Computed values

r²SCAN predicts that CaTi2O4 (Cmcm, #63) has a magnetic moment of 0.00 μB/formula unit.